Calculations on MnBiAsO6 [P312, no. 149] with r²SCAN+U yield a unit-cell volume (Z = 1) of 105.8 Å³ and a volume per atom of 11.76 Å³.

Calculations on Kr [Fm-3m, no. 225] with rVV10 yield a unit-cell volume of 168.1 Å³ and a number of atoms in the cell of 4.

With r²SCAN, we obtain for CdZnMg2TeSe3 [Cm, no. 8] a unit-cell volume of 883.3 Å³, a number of atoms in the cell of 32 and a volume per atom of 27.60 Å³.

With r²SCAN+U, we obtain for the potassium cobalt iron oxide K3CoFeO5 [P1, no. 1] a unit-cell volume of 355.0 Å³ and a number of formula units Z of 2.